Simulation summary

## NbPdSe5 in Cmcm
r²SCAN+rVV10 results
plasma frequency: 3.29 eV
vF,rms: 6.80 ×10⁵ m/s
interconnect figure of merit ρλ: 32.3 ×10⁻¹⁶ Ω m²
smallest intraband plasma frequency: 0.58 eV
highest plasma frequency ωp in any direction: 4.52 eV
resistivity–mean free path product along the best axis: 18.4 ×10⁻¹⁶ Ω m²